{"formula": "MoGeO2(11-20) surface", "sg": "R-3m, #166", "case": "5.6 Å film", "xc": "BLYP", "work function [eV]": 3.85}
{"formula": "Sc2Ru4GaIn", "sg": "P4/mmm, #123", "xc": "PET-MAD-S 1.6 (machine-learned potential)", "bulk modulus [GPa]": 162}
{"formula": "SrAl2O4", "sg": "P2_1, #4", "case": "H_i center, in the growth that favours it most", "xc": "r²SCAN with HSE06 band edges", "formation energy with Fermi level at valence band top (charge +1) [eV]": -1.98, "formation energy with Fermi level at valence band top (charge -1) [eV]": 6.19}
{"formula": "Ti3W(001) surface", "sg": "P2_1/m, #11", "xc": "r2SCAN meta-GGA", "remark": "on (001), O next to Ti, H to Ti and W", "barrier to splitting adsorbed H2O in r2SCAN [eV]": 0.24, "energy of H2O's fragments side by side in r2SCAN [eV]": -2.64, "transition-state energy for splitting H2O in r2SCAN [eV]": -0.617}
{"formula": "CsCeZnSe2S", "sg": "Cmcm, #63", "xc": "r2SCAN meta-GGA", "bulk modulus [GPa]": 26}
{"formula": "RbMnGaF6", "sg": "P312, #149", "xc": "r²SCAN+U", "quadrupole coupling size (Mn) [MHz]": 21.3, "highest NQR line (Mn) [MHz]": 6.38, "field gradient Vzz (Ga) [×10²¹ V/m²]": 0.45, "field gradient's asymmetry (Ga)": 0.00, "quadrupole coupling size (Ga) [MHz]": 1.85, "highest NQR line (Ga) [MHz]": 0.923}
{"formula": "Al3Mo gate on amorphous HfSiO4", "xc": "r²SCAN with HSE06 band edges", "remark": "a learned potential made the glass; doubtful", "hole barrier [eV]": 4.823}
{"formula": "LaAl(PO4)2", "sg": "P-3, #147", "xc": "r2SCAN meta-GGA", "mean phonon frequency (La) [cm-1]": 108, "mean phonon frequency (Al) [cm-1]": 430, "mean phonon frequency (P) [cm-1]": 663, "mean phonon frequency (O) [cm-1]": 528}
{"formula": "stannite Cu2FeSnS4", "case": "Mn_Cu center, 1 in 8", "xc": "DFT (PBEsol)", "remark": "not the ground state", "substitution energy [eV]": 0.39}
{"formula": "a-Si-B-P-O (cation ratio Si:B:P = 54:31:15)", "xc": "r²SCAN+rVV10", "remark": "a learned potential made the glass", "electronic dielectric constant": 2.17, "static dielectric constant": 3.87}
{"formula": "Ge2N2S", "sg": "I4/mmm, #139", "xc": "SG4", "lowest optical phonon at the zone centre (negative if imaginary) [cm⁻¹]": -204.8}
{"formula": "KBiO2(001) surface", "sg": "C2/c, #15", "case": "terminated by O over KBi", "xc": "r2SCAN meta-GGA", "surface energy [J/m2]": 0.38}
{"formula": "Ba3ZnSb2O9", "sg": "P-3m1", "case": "at 300 K", "xc": "r2SCAN meta-GGA", "frequency below which heat is carried in 100 nm grains (50%) [cm-1]": 80, "frequency below which heat is carried in 100 nm grains (90%) [cm-1]": 244}
{"formula": "LaHfNbO6", "sg": "P-31c, #163", "xc": "DD-RSH-CAM", "calculated smallest direct gap [eV]": 6.747}
{"formula": "KNa3Al4Ge4O16", "sg": "P2_1, #4", "xc": "HSE06 hybrid DFT", "calculated band gap [eV]": 5.77}
{"formula": "NiPd4Pt", "sg": "P2/m, #10", "xc": "r2SCAN meta-GGA", "sizes of spin moments (with spin-orbit coupling, Ni) [μB]": 1.20, "sizes of spin moments (with spin-orbit coupling, Pd) [μB]": 0.28, "sizes of spin moments (with spin-orbit coupling, Pt) [μB]": 0.30, "net spin moment (with spin-orbit coupling) [μB per formula unit]": 2.50}